First-principles data

Compound, Symmetry, Method, Remark, Magnetization M [μB/atom]
CuGaSi2P4, I-42m, HSE06+D3, -, 0.00
ordered Ba₀.₅Sr₀.₅Mg₂Sb₂, P3̄m1, hybrid DFT (HSE06), -, 0.00
CaPt, F-43m, DFT-PBE, -, 0.00
YRhSi3, I4mm, DFT-PBEsol, -, 0.00
AlCoSi₂, I4̄m2, DFT (r2SCAN), -, 0.00
Fe₂O₅Sr₂, Cmmm, r²SCAN+U, -, 0.00
cobalt phosphosulfide (CoPS), P2₁/c, DFT (r2SCAN), -, 0.00
Cu₃Li₂Zn, P3̄m1, DFT (r2SCAN), -, 0.00
cesium monosilicide (CsSi), Cmcm, DFT (r2SCAN), -, 0.00
O₃PSn, P3̄, r²SCAN+rVV10, -, 0.00
indium vanadate (InVO₄), Cmcm, DFT-PBE, -, 0.00
Li₄NiO₆Sb, C2, r²SCAN+U, -, 0.00
C₉Mo₂Ta₃Zr₆, I4/mmm, DFT (r2SCAN), -, 0.00
Na3Sr9P7, P-6, DFT (r2SCAN), -, 0.00
Cu2Si3P5, Imm2, DFT (r2SCAN), -, 0.00
H₃TaTi, Cmmm, DFT (r2SCAN), -, 0.00
CsFO₂Se, P2₁/m, r²SCAN+rVV10, -, 0.00
lithium metaphosphate (LiPO₃), Pbcm, DFT (r2SCAN), -, 0.00
AsCdCuSe₄, I4̄, r²SCAN+rVV10, -, 0.00
ordered SiI₀.₅Cl₀.₅, P3m1, r²SCAN+rVV10, -, 0.00
BiCd₂I₇, C2, r²SCAN+rVV10, -, 0.00
CrO₅Ti₂, Cmcm, DFT-PBE, -, 0.50
H₄P₂S, Cmcm, r²SCAN+D4, -, 0.00
CaCl₄Eu₃F₄, P4mm, DFT (r2SCAN), the magnetic order is undecided, 1.75